{"compound": "SbVAs2Cl2", "space_group": "P3m1", "method": "PBE+D3(BJ)", "remark": "another spin order may be lower", "magnetic moment [μB per formula unit]": 0.73}
{"compound": "NbCo3Zn2", "space_group": "P4/mmm", "method": "PBEsol", "magnetic moment [μB per formula unit]": 0.14}
{"compound": "AuPS", "space_group": "Pnma", "method": "r2SCAN", "magnetic moment [μB per formula unit]": 0.00}
{"compound": "ReTaHf4Te4", "space_group": "Cmmm", "method": "r2SCAN+rVV10", "remark": "the magnetic order is undecided", "magnetic moment [μB per formula unit]": 0.21}
{"compound": "CdPtSi", "space_group": "P4/nmm", "method": "r2SCAN", "magnetic moment [μB per formula unit]": 0.00}
{"compound": "Fe2Sb2O7", "space_group": "C2/m", "method": "PBEsol", "remark": "not the ground state", "magnetic moment [μB per formula unit]": 8.22}
{"compound": "TbTe", "space_group": "Fm-3m", "method": "r2SCAN", "remark": "4f moments left out", "magnetic moment [μB per formula unit]": 0.00}
{"compound": "GaAlCo2Ag2O6", "space_group": "Pmm2", "method": "HSE06", "remark": "not the ground state", "magnetic moment [μB per formula unit]": 6.0}